Simulation summary

compound & symmetry & system & method & E$_{exf}$ (HSE06+TS) [meV Å⁻²] \\
\hline
3R-NbS2 & R3m & scheme: MBD-FI, parts: layers & HSE06+TS (on r2SCAN+rVV10's structures) & 35.6 \\
cobalt(III) oxide & C2/c & scheme: MBD-FI, parts: layers & HSE06+TS (on r2SCAN+U+rVV10's structures) & 39.7 \\